- LuWO4 (space group P2/c), at 600 K: r2SCAN+U intragranular κ_lat along the a axis (grain size 100 nm) 3.1 W/m·K, b-axis κph within one 100 nm crystallite 2.1 W/m·K, phonon thermal conductivity in the c direction inside one 100 nm grain 3.1 W/m·K
- Sr3V(BO3)3 (space group R-3), at 600 K: r2SCAN+U intragranular κ_lat along the a axis (grain size 100 nm) 1.2 W/m·K, b-axis κph within one 100 nm crystallite 1.2 W/m·K, phonon thermal conductivity in the c direction inside one 100 nm grain 1.8 W/m·K
- tetragonal MgZrPt2Bi2 (space group I-42d), T/K = 300: r2SCAN meta-GGA (remark: metallic, and in good metals electrons carry most of the heat; the lattice part leaves out scattering by electrons, so may be too high) intragranular κ_lat along the a axis (grain size 100 nm) 2.9 W/m·K, b-axis κph within one 100 nm crystallite 2.9 W/m·K, phonon thermal conductivity in the c direction inside one 100 nm grain 2.5 W/m·K
- collinsite (Ca2Mg(PO4)2·2H2O), T/K = 600: r2SCAN meta-GGA intragranular κ_lat along the a axis (grain size 100 nm) 2.2 W/m·K, b-axis κph within one 100 nm crystallite 2.4 W/m·K, phonon thermal conductivity in the c direction inside one 100 nm grain 1.8 W/m·K